Simulation summary

r2SCAN meta-GGA gives Pt3Cu (R-3m) a unit cell volume (hexagonal axes) of 173.7 Å³ and a number of formula units Z of 3.
PBE+rVV10L predicts that Ta3W2Pt5 (P4/mmm) has a unit cell volume of 159.5 Å³ and a number of formula units Z of 1.
DFT (PBE) predicts that Tl2SiS3 (P-1) has a unit cell volume of 350.8 Å³ and a number of atoms in the cell of 12.
r2SCAN meta-GGA gives Pt5Au (Cmmm) a unit cell volume (Z = 2) of 188.1 Å³.
r2SCAN meta-GGA predicts that PbSn2HgSe4 (Cmmm) has a unit cell volume of 428.9 Å³ and a number of atoms in the cell of 16.
SevenNet-0 (machine-learned potential) gives Rh6PbGe (P-6m2) a unit cell volume of 123.2 Å³ and a number of formula units Z of 1.
rev-vdW-DF2 predicts that HgAsI (P21/m) has a unit cell volume (Z = 2) of 192.8 Å³.
DFT (PBEsol) gives Ti6IrGa (Pm-3) a unit cell volume (Z = 1) of 123.4 Å³.
HSE06 hybrid DFT predicts that YCl (R-3m) has a unit cell volume (hexagonal axes) of 374.0 Å³ and a number of formula units Z of 6.
HSE06 hybrid DFT gives TiGe2O6 (Pbcn) a unit cell volume of 340.2 Å³ and a number of atoms in the cell of 36.
r2SCAN+rVV10 gives Zr10Ir9AuGe2Sb8 (Cm) a unit cell volume of 1244 Å³, a number of atoms in the cell of 60 and a volume per atom of 20.73 Å³.
PBE+U predicts that Gd5Re2C7 (Cmmm) has a unit cell volume (28 atoms) of 414.4 Å³.
DFT (PBEsol) predicts that AgAlO2 (P3m1) has a unit cell volume (4 atoms) of 49.17 Å³ and a volume per atom of 12.29 Å³.
vdW-DF-C09 predicts that TaSbO5 (Pm) has a unit cell volume (7 atoms) of 98.57 Å³ and a volume per atom of 14.08 Å³.
CHGNet 0.3.0 (machine-learned potential) gives Cu2HgSnS4 (I-4) a unit cell volume of 349.1 Å³ and a number of atoms in the cell of 16.
DFT (PBEsol) predicts that HfZrC2 (R-3m) has a unit cell volume (hexagonal axes) of 149.9 Å³, a number of formula units Z of 3 and a volume per atom of 12.49 Å³.
HSE06 hybrid DFT gives Fe2TiO4 (C2/m) a unit cell volume of 308.6 Å³ and a number of atoms in the cell of 28.
r2SCAN meta-GGA gives Sc4O5F2 (I4cm) a unit cell volume of 1019 Å³, a number of atoms in the cell of 88 and a volume per atom of 11.58 Å³.
DFT (PBEsol) gives CuAl (Pnma) a unit cell volume (8 atoms) of 109.7 Å³ and a volume per atom of 13.71 Å³.
r2SCAN meta-GGA gives Li2AgSi (F-43m) a unit cell volume of 229.1 Å³ and a number of formula units Z of 4.
r2SCAN meta-GGA predicts that Nb3W (Fm-3m) has a unit cell volume of 277.5 Å³ and a number of atoms in the cell of 16.
revTPSS predicts that hexagonal NbB2 has a unit cell volume (3 atoms) of 27.42 Å³ and a volume per atom of 9.140 Å³.
DFT-LDA gives orthorhombic LaScO3 (Pnma) a unit cell volume (20 atoms) of 254.4 Å³ and a volume per atom of 12.72 Å³.
r2SCAN meta-GGA predicts that La2Pd2Cu15 (R-3m) has a unit cell volume (hexagonal axes, Z = 3) of 816.2 Å³ and a volume per atom of 14.32 Å³.
DFT-LDA gives In2GeS (R-3m) a unit cell volume (hexagonal axes, 12 atoms) of 255.5 Å³.
r2SCAN meta-GGA predicts that V5Sn (Cmmm) has a unit cell volume (12 atoms) of 173.4 Å³ and a volume per atom of 14.45 Å³.
vdW-DF gives LaTiO3 (I4/mcm) a unit cell volume of 256.9 Å³ and a number of formula units Z of 4.
r2SCAN meta-GGA predicts that Hf3ZrN (Pm-3m) has a unit cell volume (5 atoms) of 91.78 Å³.
PET-MAD-S 1.6 (machine-learned potential) predicts that CaLi2InS4 (I-42m) has a unit cell volume of 338.9 Å³ and a number of formula units Z of 2.
HSE06 hybrid DFT predicts that Mn4AlC (I422) has a unit cell volume (Z = 2) of 116.0 Å³ and a volume per atom of 9.670 Å³.
HSE06 hybrid DFT gives CaLaPt4 (C2/m) a unit cell volume of 267.7 Å³ and a number of formula units Z of 2.
HSE06 hybrid DFT predicts that cubic double perovskite Ba2ScTaO6 has a unit cell volume (Z = 4) of 556.9 Å³.